First-principles data

compound; symmetry; case; method; result
LiAgSiS3; C2221; phosphorus atom occupying a sulfur lattice site; r2SCAN+rVV10, against HSE06's band edges; "defect's acceptor level, above the valence-band top 0.83 eV; defect's deepest level, from the nearer band edge 0.83 eV; defect's classical barrier to capture 2.27 eV"
Ag2Ga2SeS3; C2; phosphorus atom occupying a sulfur lattice site; r2SCAN, against HSE06's band edges; "defect's acceptor level, above the valence-band top 1.04 eV; defect's deepest level, from the nearer band edge 0.99 eV"
Cu2Nb8O21; C2/m; chlorine at an interstitial site; r2SCAN, against HSE06's band edges; "defect's acceptor level, above the valence-band top 0.45 eV; defect's deepest level, from the nearer band edge 0.45 eV"
HgZnGe2O6; C2/c; gallium atom occupying a germanium lattice site; r2SCAN, against HSE06's band edges; "defect's acceptor level, above the valence-band top 1.01 eV; defect's deepest level, from the nearer band edge 1.01 eV"